First-principles data

Crystal	Space group	Theory	Remark	Result
In2Nb6Mg	I4/mmm, No. 139	DFT (r2SCAN)	-	unit-cell volume (Z = 2) 344.5 Å³
ZnInGaSnN4	Pm	hybrid DFT (HSE06)	-	cell volume (Z = 1) 107.5 Å³
ZnFeNa2As2	P-4m2, No. 115	MACE-MPA-0 (machine-learned potential)	not the ground state	unit-cell volume (Z = 1) 116.0 Å³
ordered W0.5Mo0.5S0.5Se1.5	P2_1/m, No. 11	PET-OMat-S+D3(BJ) (machine-learned potential)	-	volume of the unit cell (12 atoms) 232.0 Å³; volume per atom 19.33 Å³
MnK2S2	Ibam, No. 72	r2SCAN+rVV10	-	unit-cell volume 522.4 Å³; number of atoms in the cell 20
PdPtCo6	Cm, No. 8	MACE-MPA-0 (machine-learned potential)	-	volume of the unit cell 586.1 Å³; number of formula units Z 6; volume per atom 12.21 Å³
AlB2P2As	Imm2, No. 44	MACE-MPA-0 (machine-learned potential)	-	volume of the conventional unit cell (12 atoms) 179.6 Å³
Ti3TaAl2C2	P3m1	OFR2	-	conventional cell volume (Z = 1) 110.4 Å³
Au3Sr	P6_3/mmc, No. 194	DFT (PBE)	-	cell volume V (8 atoms) 189.7 Å³
MnV7	I4/mmm, No. 139	MACE-MPA-0 (machine-learned potential)	-	unit cell volume (16 atoms) 207.1 Å³
C32H32N6O2	P-1, No. 2	r2SCAN+rVV10	-	unit cell volume 658.8 Å³; number of atoms in the cell 72
CuY2BaO5	Immm, No. 71	DFT (PBE)	-	cell volume 255.7 Å³; number of formula units Z 2
ZnBaO2	I-42d, No. 122	DFT (r2SCAN)	-	conventional cell volume 251.7 Å³; number of formula units Z 4
K2NaVSe4	Fddd	r2SCAN+rVV10	-	unit cell volume 1941 Å³; number of atoms in the cell 64; volume per atom 30.33 Å³
2H-GaCuO2	-	mBEEF	-	cell volume V (Z = 2) 88.35 Å³
Nb3TaS8	P2/m, No. 10	SevenNet-l3i5 (machine-learned potential)	-	unit-cell volume 244.1 Å³; number of formula units Z 1
ScPtAs	P63mc	DFT (r2SCAN)	-	unit cell volume 107.0 Å³; number of formula units Z 2
Ba2Ca3	Cmce	DFT (r2SCAN)	-	cell volume 1076 Å³; number of atoms in the cell 20; volume per atom 53.82 Å³
Zn4Te3Se	Amm2, No. 38	DFT (PBEsol)	-	volume of the unit cell 446.3 Å³; number of formula units Z 2
LuUB8	Cmmm	DFT (r2SCAN)	-	conventional cell volume (40 atoms) 396.4 Å³
HoBr2Cl	C2/m, No. 12	r2SCAN+rVV10	-	unit cell volume 524.2 Å³; number of formula units Z 4
Zr3HfO8	C2/c, No. 15	DFT (PBE)	-	unit cell volume 553.9 Å³; number of formula units Z 4; volume per atom 11.54 Å³
In2HgS4	I-4, No. 82	DFT (PBEsol)	-	unit-cell volume (Z = 2) 353.5 Å³
SiO2	Ia-3d, No. 230	r2SCAN0	-	unit cell volume 1027 Å³; number of formula units Z 24
Er2ZnSe2O14Te2	P-1, No. 2	r2SCAN+U	-	unit cell volume (Z = 1) 292.5 Å³
Zr3GeO	Cmcm	DFT (PBEsol)	-	volume of the conventional unit cell 327.2 Å³; number of atoms in the cell 20
Al6W2Ta3	Cmmm, No. 65	DFT (PBEsol)	-	unit-cell volume (22 atoms) 346.3 Å³
MnPbLi2Br6	R3, No. 146	r2SCAN+U+rVV10	-	unit cell volume (hexagonal axes) 799.2 Å³; number of formula units Z 3; volume per atom 26.64 Å³
ordered LuMg0.5Cd1.5	Pmm2, No. 25	r2SCAN+rVV10	-	conventional cell volume 137.8 Å³; number of atoms in the cell 6
Ga2Cd3MgCa6	I4mm, No. 107	SevenNet-l3i5 (machine-learned potential)	-	volume of the conventional unit cell 665.2 Å³; number of formula units Z 2
InAlPt	P4/nmm, No. 129	DFT (PBEsol)	-	cell volume 115.5 Å³; number of formula units Z 2
CoAc7N2	P-3m1, No. 164	DFT (r2SCAN)	-	unit-cell volume (Z = 2) 671.4 Å³; volume per atom 33.57 Å³